Calculations on an iron substitutional on indium in AlInSb2 (space group I-42d) with r²SCAN+rVV10 with HSE06 band edges yield a zero-phonon energy for electron capture at a centre of charge 0 of 0.82 eV, a Franck-Condon shift d_FC for capture of an electron by a center of charge 0 of 0.07 eV, a peak emission energy E_em for electron capture at charge 0 (if radiative) of 0.75 eV and a 300 K emission peak width (FWHM) for capture of a CBM electron by the 0 charge state of 0.14 eV.

Calculations on As on Se's site in orthorhombic Sb2Se3 (space group Pnma) (site 4c at 0.37 0.25 0.55) with r²SCAN+rVV10 with HSE06 band edges yield a zero-phonon energy for electron capture at a centre of charge 0 of 1.24 eV, a Franck-Condon shift d_FC for capture of an electron by a center of charge 0 of 0.33 eV, an avg. phonon energy (e⁻ capture at q = 0) of 13 meV, a lower limit of the Huang-Rhys parameter for electron capture at q = 0 of 24.6, a classical barrier for nonradiative electron capture in the 0 charge state of 0.62 eV and a peak emission energy E_em for electron capture at charge 0 (if radiative) of 0.91 eV.

Calculations on a molybdenum interstitial defect in Dy2O3 (dysprosium oxide) (space group Ia-3) with r²SCAN with HSE06 band edges (remark: further charges may be stable) yield a ZPL (h⁺ capture at q = +2) of 2.88 eV, a d_FC (hole capture, initial charge state +2) of 0.89 eV, a mean phonon energy ħω for hole capture at q = +2 of 55 meV, a lower limit of the Huang-Rhys parameter for hole capture at q = +2 of 16.0, a classical hole capture barrier (q = +2) of 1.13 eV and an emission peak energy for radiative hole capture in charge state +2 of 2.00 eV.

Calculations on a nitrogen substitutional on oxygen in VMgBiO5 (space group P2_1/c) (crystallographic site 4e, x/a = 0.3, y/b = 0.57, z/c = 0.83) with r²SCAN with HSE06 band edges yield a zero-phonon energy for electron capture at a centre of charge 0 of 2.68 eV, a Franck-Condon shift d_FC for capture of an electron by a center of charge 0 of 1.00 eV, an avg. phonon energy (e⁻ capture at q = 0) of 70 meV, a lower limit of the Huang-Rhys parameter for electron capture at q = 0 of 14.2, a classical barrier for nonradiative electron capture in the 0 charge state of 0.71 eV and a peak emission energy E_em for electron capture at charge 0 (if radiative) of 1.68 eV.

With HSE06 hybrid DFT, we obtain for Dy on Ba's site in rhombohedral BaTiO3 (space group R3m) (remark: further charges may be stable) a ZPL (h⁺ capture at q = 0) of 3.65 eV, a d_FC (hole capture, initial charge state 0) of 0.94 eV, a mean phonon energy ħω for hole capture at q = 0 of 77 meV, a classical hole capture barrier (q = 0) of 1.94 eV, an emission peak energy for radiative hole capture in charge state 0 of 2.71 eV and a photoluminescence linewidth at 300 K for recombination of a valence-band hole with the defect in charge state 0 of 0.67 eV.

With r²SCAN with HSE06 band edges, we obtain for Hg vacancy in MgHgZn2S4 (space group I-42m) (remark: further charges may be stable) a zero-phonon energy for electron capture at a centre of charge -1 of 1.34 eV, a Franck-Condon shift d_FC for capture of an electron by a center of charge -1 of 0.51 eV, an avg. phonon energy (e⁻ capture at q = -1) of 27 meV, a lower limit of the Huang-Rhys parameter for electron capture at q = -1 of 18.9, a classical barrier for nonradiative electron capture in the -1 charge state of 0.34 eV and a peak emission energy E_em for electron capture at charge -1 (if radiative) of 0.83 eV.

With r²SCAN with HSE06 band edges, we obtain for an erbium substitutional on strontium in TaSrF7 (space group P2_1/m) (remark: further charges may be stable) a ZPL (h⁺ capture at q = 0) of 6.01 eV, a d_FC (hole capture, initial charge state 0) of 1.33 eV, a mean phonon energy ħω for hole capture at q = 0 of 64 meV, a lower limit of the Huang-Rhys parameter for hole capture at q = 0 of 20.9, a classical hole capture barrier (q = 0) of 4.11 eV and an emission peak energy for radiative hole capture in charge state 0 of 4.68 eV.

With r²SCAN with HSE06 band edges, we obtain for a copper interstitial defect in orthorhombic antimony trioxide (space group Pccn) a ZPL (h⁺ capture at q = -1) of 2.28 eV, a d_FC (hole capture, initial charge state -1) of 0.65 eV, a mean phonon energy ħω for hole capture at q = -1 of 51 meV, a lower limit of the Huang-Rhys parameter for hole capture at q = -1 of 12.6 and an emission peak energy for radiative hole capture in charge state -1 of 1.63 eV.